DFT results

crystal	symmetry	method	result
TiIrRuGe	I-4m2	r²SCAN	lowest optical-branch frequency at the BZ center (negative for an imaginary mode) 106.6 cm^-1
Sr2VMoO6	Cmme	r²SCAN+U shifted to the HSE06 gap	static refractive index n(0) 3.11; ε$_{inf}$ 9.68; birefringence Δn at long wavelengths 1.080; Δn(589 nm) 2.151; photon energy at which the direct absorption coefficient reaches 1 μm⁻¹ 0.99 eV; theoretical blueshift of the absorption onset from the bandgap 0.29 eV